Simulation summary

CsCl-type GdRh / MACE-MPA-0 (a learned potential that was trained on PBE), at its own relaxed structure and not DFT's / unit cell volume (2 atoms): 41.34 Å³
O4 V1 Y1 [I4<sub>1</sub>/amd, no. 141] / B3LYP / unit cell volume: 325.7 Å³ / number of atoms in the cell: 24
Al3 Ru1 W1 [I4mm, no. 107] / PET-OMat-S (machine-learned potential) / unit cell volume (Z = 2): 146.1 Å³
Ca2 Mg1 N1 Zn1 [P4/mmm, no. 123] / HSE / unit cell volume: 103.5 Å³ / number of formula units Z: 1
Ni3 Ti5 [P4/mmm, no. 123] / r²SCAN / unit cell volume (8 atoms): 113.9 Å³
In1 Rh1 U1 [P-62m, no. 189] / r²SCAN / unit cell volume: 192.0 Å³ / number of atoms in the cell: 9
O4 Rb2 Tb1 Y1 [P-3m1, no. 164] / r²SCAN / unit cell volume (Z = 1): 137.3 Å³ / volume per atom: 17.16 Å³
Sc2InAlN4 [Pmm2] / GGA-PBEsol / unit cell volume: 87.33 Å³ / number of formula units Z: 1
As4 Si1 Sn1 Zn2 [I-42m, no. 121] / HSE / unit cell volume: 374.9 Å³ / number of atoms in the cell: 16 / volume per atom: 23.43 Å³
Cd3 S4 Te1 Zn2 [Imm2, no. 44] / SevenNet-l3i5 (machine-learned potential) / unit cell volume: 504.7 Å³ / number of atoms in the cell: 20
Cd1 Mg1 S1 Te1 [P3m1, no. 156] / PET-OMat-S+D3(BJ) (machine-learned potential) / unit cell volume: 228.6 Å³ / number of atoms in the cell: 8
PtCuAl4 [P4/mmm] / r²SCAN / unit cell volume: 100.9 Å³ / number of atoms in the cell: 6
monoclinic TaNi<sub>3</sub> / r2SCANh / unit cell volume (Z = 4): 189.9 Å³ / volume per atom: 11.87 Å³
La2 O6 Sn1 Zn1 [P4/mmm, no. 123] / GGA-PBEsol / unit cell volume: 128.5 Å³ / number of formula units Z: 1 / volume per atom: 12.85 Å³
CaNi3O6 [R-3] / r2SCAN+U / unit cell volume (hexagonal axes): 350.7 Å³ / number of atoms in the cell: 30
Bi2 Ca1 Cu2 Na2 [R-3m, no. 166] / SCAN+rVV10 / unit cell volume (hexagonal axes, 21 atoms): 503.3 Å³ / volume per atom: 23.97 Å³
Al5 As4 In1 P2 [P3m1, no. 156] / PET-OMAD-S (machine-learned potential) / unit cell volume: 274.2 Å³ / number of formula units Z: 1
MgSrRh4 [F-43m] / TM / unit cell volume: 418.3 Å³ / number of formula units Z: 4
C26H31N3O6 [P1] / r2SCAN+rVV10 / unit cell volume: 591.4 Å³ / number of formula units Z: 1
C1 Mo1 N2 Nb2 [P-6m2, no. 187] / GGA-PBEsol / unit cell volume: 63.31 Å³ / number of formula units Z: 1
SrZn2AlSi [Imm2] / HSEsol / unit cell volume (10 atoms): 192.7 Å³
Pt2CdSe3 [P-3m1] / LDA / unit cell volume (Z = 2): 239.9 Å³
O8 Ti1 V3 [Cmmm, no. 65] / SevenNet-l3i5 (machine-learned potential) / unit cell volume: 249.5 Å³ / number of formula units Z: 2
Co1 Ni2 Ta1 [Amm2, no. 38] / CHGNet 0.3.0 (machine-learned potential) / unit cell volume (Z = 4): 195.2 Å³